Calculated properties

Formula; Theory; Spin moment of Ti [μB]
β-Ti3Au; rev-vdW-DF2; 0.00